| Compound | Space group | Theory | Result |
|---|---|---|---|
| Cs2LiAlTe2Br2 | P2/c | r2SCAN+rVV10 | unit-cell volume 595.4 Å³; number of formula units Z 2; volume per atom 37.21 Å³ |
| IrPtBe4 | F222 | DFT-r2SCAN | cell volume 245.8 Å³; number of formula units Z 4 |
| CsYSeTe | R3m | MS-B86bl | cell volume V (hexagonal axes, Z = 3) 447.0 Å³; volume per atom 37.25 Å³ |
| GaAlN2 | P3m1 | SevenNet-0+D3(BJ) (machine-learned potential) | unit cell volume 43.75 Å³; number of formula units Z 1; volume per atom 10.94 Å³ |
| Ca2GeS4 | Fddd | DFT-r2SCAN | cell volume 1401 Å³; number of formula units Z 8 |
| Bi2CoFeO6 | Cm | r2SCAN+U | cell volume 266.4 Å³; number of atoms in the cell 20 |
| Al35WN36 | Cm | DFT-r2SCAN | unit cell volume 1513 Å³; number of atoms in the cell 144 |
| Mg3WNi12 | P4/mmm | DFT-r2SCAN | cell volume V 187.0 Å³; number of atoms in the cell 16; volume per atom 11.69 Å³ |
| Y2NO | R-3m | MS2 | cell volume (hexagonal axes, 12 atoms) 169.1 Å³ |
| VTaCP | P-6m2 | SevenNet-0 (machine-learned potential) | volume of the conventional unit cell 62.61 Å³; number of atoms in the cell 4 |
| BaMnO2 | Cmcm | DFT-r2SCAN | unit cell volume (32 atoms) 501.8 Å³ |
| Ta4Ir5Ga | Pmmm | DFT-r2SCAN | unit cell volume 155.4 Å³; number of atoms in the cell 10; volume per atom 15.54 Å³ |